HfPtSi (space group Imm2)
functional: DFT-PBEsol
conventional cell volume (12 atoms): 194.4 Å³

Ge4Sc3Y (space group Pmm2)
functional: DFT (r2SCAN)
cell volume V: 160.2 Å³
number of formula units Z: 1
volume per atom: 20.03 Å³